NiHg4 (Im-3m)
functional: r²SCAN
energy above hull: 0.0 meV/atom
cohesive energy: 1.31 eV/atom
states at Fermi level: 0.25 per eV per atom
unenhanced Sommerfeld coefficient: 2.95 mJ/(mol K²)
density: 12.76 g/cm³
formation energy with spin-orbit coupling: -0.045 eV/atom
lab value: formation enthalpy = -2.4 kcal/mol

Na2CaSnTe4 (P2/m)
functional: r2SCAN+rVV10
energy above hull: 64 meV/atom
cohesive energy: 3.18 eV/atom
states at Fermi level: 0.22 per eV per atom
unenhanced Sommerfeld coefficient: 4.16 mJ/(mol K²)
density: 4.80 g/cm³
formation energy with spin-orbit coupling: -0.934 eV/atom

La5Ge2Te (I4/mcm)
functional: r²SCAN
energy above hull: 66 meV/atom
cohesive energy: 4.70 eV/atom
states at Fermi level: 0.70 per eV per atom
unenhanced Sommerfeld coefficient: 13.28 mJ/(mol K²)
density: 6.47 g/cm³
formation energy with spin-orbit coupling: -0.991 eV/atom

Sr3Pt2Sn4 (C2/m)
functional: r²SCAN
energy above hull: 25 meV/atom
cohesive energy: 4.13 eV/atom
states at Fermi level: 0.44 per eV per atom
unenhanced Sommerfeld coefficient: 9.36 mJ/(mol K²)
density: 7.48 g/cm³
formation energy with spin-orbit coupling: -0.808 eV/atom

YMg3Zn (P21/m)
functional: r²SCAN
energy above hull: 52 meV/atom
cohesive energy: 2.29 eV/atom
states at Fermi level: 0.55 per eV per atom
unenhanced Sommerfeld coefficient: 6.50 mJ/(mol K²)
density: 3.28 g/cm³

La3Pd2Zn4 (C2/m)
functional: r²SCAN
energy above hull: 24 meV/atom
cohesive energy: 3.47 eV/atom
states at Fermi level: 0.68 per eV per atom
unenhanced Sommerfeld coefficient: 14.49 mJ/(mol K²)
density: 7.29 g/cm³

Sc4InS2 (Cmcm)
functional: r²SCAN
energy above hull: 6 meV/atom
cohesive energy: 4.91 eV/atom
states at Fermi level: 0.65 per eV per atom
unenhanced Sommerfeld coefficient: 10.78 mJ/(mol K²)
density: 4.13 g/cm³

YbCuBi (P63/mmc)
functional: r²SCAN
energy above hull: 76 meV/atom
cohesive energy: 3.27 eV/atom
states at Fermi level: 0.24 per eV per atom
unenhanced Sommerfeld coefficient: 1.74 mJ/(mol K²)
density: 10.37 g/cm³
formation energy with spin-orbit coupling: -0.490 eV/atom

Ti3TeSe6 (P-3m1)
functional: r2SCAN+rVV10
energy above hull: 88 meV/atom
cohesive energy: 4.43 eV/atom
states at Fermi level: 0.30 per eV per atom
unenhanced Sommerfeld coefficient: 7.2 mJ/(mol K²)
density: 5.24 g/cm³
formation energy with spin-orbit coupling: -1.091 eV/atom

Mg2Sn5 (Pmmn)
functional: r²SCAN
energy above hull: 155 meV/atom
cohesive energy: 2.77 eV/atom
states at Fermi level: 0.43 per eV per atom
unenhanced Sommerfeld coefficient: 7.00 mJ/(mol K²)
density: 5.93 g/cm³
formation energy with spin-orbit coupling: 0.045 eV/atom

Hf2AuC (P63/mmc)
functional: r²SCAN
energy above hull: 66 meV/atom
cohesive energy: 6.72 eV/atom
states at Fermi level: 0.74 per eV per atom
unenhanced Sommerfeld coefficient: 7.00 mJ/(mol K²)
density: 14.35 g/cm³
formation energy with spin-orbit coupling: -0.794 eV/atom

Ba2Mg6ZnIn (R-3m)
functional: r²SCAN
energy above hull: 75 meV/atom
cohesive energy: 1.96 eV/atom
states at Fermi level: 0.46 per eV per atom
unenhanced Sommerfeld coefficient: 10.8 mJ/(mol K²)
density: 3.33 g/cm³

Y6CuAg5 (Immm)
functional: r²SCAN
energy above hull: 8 meV/atom
cohesive energy: 3.88 eV/atom
states at Fermi level: 0.56 per eV per atom
unenhanced Sommerfeld coefficient: 15.8 mJ/(mol K²)
density: 6.74 g/cm³

NbMoAs4 (Cm)
functional: r²SCAN
energy above hull: 19 meV/atom
cohesive energy: 4.34 eV/atom
states at Fermi level: 0.49 per eV per atom
unenhanced Sommerfeld coefficient: 6.96 mJ/(mol K²)
density: 7.68 g/cm³

ThNi2B2C (I4/mmm)
functional: r²SCAN
energy above hull: 0.0 meV/atom
cohesive energy: 6.39 eV/atom
states at Fermi level: 0.54 per eV per atom
unenhanced Sommerfeld coefficient: 7.62 mJ/(mol K²)
density: 9.26 g/cm³
formation energy with spin-orbit coupling: -0.512 eV/atom

ScFeRhIr (F-43m)
functional: r²SCAN
energy above hull: 76 meV/atom
cohesive energy: 5.92 eV/atom
states at Fermi level: 0.36 per eV per atom
unenhanced Sommerfeld coefficient: 3.36 mJ/(mol K²)
density: 10.98 g/cm³
formation energy with spin-orbit coupling: -0.592 eV/atom